Compound; Space group; System; Theory; Result
orthorhombic PtTm3; Pnma; non-spin-polarized; r2SCAN; bulk modulus 61 GPa
tetragonal InNd2Ge2; P4/mbm; -; r2SCAN; "elastic constant (C11) 93.7 GPa; elastic constant (C12) 44.6 GPa; elastic constant (C13) 53.4 GPa; elastic constant (C33) 128 GPa; elastic constant (C44) 54.8 GPa; elastic constant (C66) 34.7 GPa"
orthorhombic AuMg2BaSi; Fmm2; -; LDA; volume 23.3 Å³/atom
tetragonal GaIn3Pd4Ba2; P-4m2; -; r2SCAN; "interband ε2 (3 eV) 6.6; interband ε2 (5 eV) 4.1"
orthorhombic Ag4Au; Immm; -; EAM (force field); volume 16.9 Å³/atom
triclinic Sr4B2O8; P-1; -; r2SCAN; bulk modulus 62 GPa
ScRu2GaC; Cmcm; -; r2SCAN; "colour CIELAB (L*) 78; colour CIELAB (a*) -2; colour CIELAB (b*) 4; colour CIELAB (C*) 4"
tetragonal HfRb2Br2F4; I4/mmm; -; r2SCAN+rVV10; "field gradient Vzz (Rb) -5.67 ×10²¹ V/m²; field gradient's asymmetry (Rb) 0.00; quadrupole coupling size (Rb) 18.3 MHz; highest NQR line (Rb) 9.16 MHz; field gradient Vzz (Hf) 47.1 ×10²¹ V/m²; field gradient's asymmetry (Hf) 0.00"